Calculated properties

MnGeO3 in Pbca by SCAN → spin moment at the Mn site 4.14 Bohr magnetons [experimental value: ordered moment 4.37 μB (orthopyroxene (enstatite type), for Mn, 1.1 K, first Mn sublattice, neutron diffraction)]
Na3Hg2 in P42/mnm by r²SCAN → orbital-resolved DOS at E_F for Hg 5d (eV⁻¹ per Hg atom) 0.006